{"formula": "Mg5Sn3", "sg": "P4/mmm", "xc": "DFT (r2SCAN)", "unit cell volume (Z = 1) [Å³]": 187.1}
{"formula": "Ca₄NiPd₃Zn₂", "sg": "C2", "xc": "PET-OMat-S (machine-learned potential)", "cell volume V (20 atoms) [Å³]": 424.6}